Simulation summary

crystal; space group; case; functional; result
B3 BeTe; -; (111) in-plane biaxial strain of +1.5%; r²SCAN; "energy relative to the unstrained cell 4.414 meV/atom; mean in-plane stress, positive in tension 2.039 GPa"
SnGe4Se5; Immm; -1% uniaxial strain along [001]; SOGGA11; "energy relative to the unstrained cell 0.706 meV/atom; uniaxial stress, positive in tension -0.889 GPa"
orthorhombic CdPb₃SSe₃; Imm2; (001) in-plane biaxial strain of -1%; r²SCAN+rVV10; "energy relative to the unstrained cell 2.442 meV/atom; mean in-plane stress, positive in tension -1.484 GPa"
rhombohedral GeSb₂Te₄; R3m; (0001) in-plane biaxial strain of +2%; LDA; "energy relative to the unstrained cell 5.908 meV/atom; mean in-plane stress, positive in tension 1.531 GPa"
tetragonal Ag₂CdSe₄Sn; I4̄2m; (110) in-plane biaxial strain of +4.5%, no out-of-plane cell relaxation; PET-OMat-S (machine-learned potential); "energy relative to the unstrained cell 32.26 meV/atom; mean in-plane stress, positive in tension 3.567 GPa"
BaSnF6; R-3m; +2% uniaxial strain along [11-20]; PBEsol+D3; "energy relative to the unstrained cell 1.239 meV/atom; uniaxial stress, positive in tension 1.208 GPa"
ScGeSbTe4; R3m; +3% biaxial strain in the (0001) plane, other dimensions held; rVV10; "energy relative to the unstrained cell 14.99 meV/atom; mean in-plane stress, positive in tension 2.413 GPa"
SnSi2; I-4m2; +2% biaxial strain in the (001) plane, other dimensions held; GFN1-xTB (tight binding); "energy relative to the unstrained cell 9.526 meV/atom; mean in-plane stress, positive in tension 2.885 GPa"